First-principles data

Task: estimate the DFT-LDA result for ZrTe2 [Pa-3].
Answer: volume of the unit cell (Z = 4) 347.8 Å³

Task: estimate the r2SCAN meta-GGA result for tetragonal cadmium manganite [I4$_{1}$/a] (remark: not the ground state).
Answer: volume of the unit cell (Z = 4) 334.8 Å³

Q: What does DFT (PBEsol) give for cubic BaF2 [Fm-3m]?
A: The volume of the unit cell (12 atoms) is 231.2 Å³.

Q: What does r2SCAN+U give for monoclinic ruthenium vanadium oxide Ru$_{2}$VO$_{5}$ [C2/c]?
A: The volume of the unit cell (32 atoms) is 333.8 Å³ and the volume per atom is 10.43 Å³.

Q: What does r2SCAN+rVV10 give for hexagonal intermetallic BaAgBi [P6$_{3}$/mmc]?
A: The volume of the unit cell is 196.1 Å³ and the number of formula units Z is 2.

Task: estimate the vdW-DF3-opt2 result for tetragonal lanthanum scandium arsenide LaScAs [P4/nmm].
Answer: volume of the unit cell (6 atoms) 145.4 Å³

Task: estimate the r2SCAN meta-GGA result for triclinic ScP$_{3}$O$_{8}$F$_{2}$ [P1].
Answer: volume of the unit cell 191.9 Å³ and number of formula units Z 1

Task: estimate the DFT (PBE) result for Sr2CoH6 [Fm-3m].
Answer: volume of the unit cell 412.1 Å³, number of formula units Z 4 and volume per atom 11.45 Å³

Q: What does r2SCAN meta-GGA give for hexagonal chromium niobium nitride Cr$_{2}$NbN$_{3}$ [P6$_{3}$/mmc]?
A: The volume of the unit cell (12 atoms) is 114.2 Å³.

Task: estimate the r2SCAN meta-GGA result for Ba2CoRuO6 [R3m].
Answer: volume of the unit cell (hexagonal axes, Z = 6) 805.8 Å³

Q: What does PBE+D3(BJ) give for monoclinic ordered MoSe$_{0.25}$Te$_{1.75}$ [Pm]?
A: The volume of the unit cell is 283.1 Å³ and the number of atoms in the cell is 12.

Task: estimate the rVV10 result for trigonal PtTeS [P3m1].
Answer: volume of the unit cell 66.44 Å³ and number of atoms in the cell 3

Task: estimate the r2SCAN meta-GGA result for rhombohedral intermetallic Ca$_{2}$Mg$_{3}$Ga [R-3m].
Answer: volume of the unit cell (hexagonal axes) 463.0 Å³, number of atoms in the cell 18 and volume per atom 25.72 Å³

Q: What does r2SCAN meta-GGA give for hexagonal intermetallic URhGa [P-62m]?
A: The volume of the unit cell is 168.8 Å³ and the number of formula units Z is 3.

Q: What does r2SCAN meta-GGA give for PbPd2O3 [Cmmm]?
A: The volume of the unit cell is 177.3 Å³ and the number of atoms in the cell is 12.

Q: What does SevenNet-l3i5 (machine-learned potential) give for trigonal Hf$_{2}$TiC$_{2}$N [P-3m1]?
A: The volume of the unit cell is 69.76 Å³ and the number of formula units Z is 1.